SrVO3 [P21/m], (010) surface, 4.0 Å film; r²SCAN+D3(BJ)-ATM; maximum site-projected spin moment: 0.766 μ_B
Na2CoGeO4 [Pc]; r²SCAN+U and HSE06; high-frequency relative permittivity: 2.81; ionic contribution to the dielectric constant: 3.09; index of refraction: 1.68; linear birefringence: 0.024; normal-incidence reflectance below the band gap: 0.064; electronic contribution to the polarizability: 9.61 Å³ per formula unit
MgAgAu2Al2 [P-3m1]; r²SCAN; formation energy from the elements: -0.38 eV per atom
CaLaPd2 [Amm2]; r²SCAN; formation energy from the elements: -0.79 eV per atom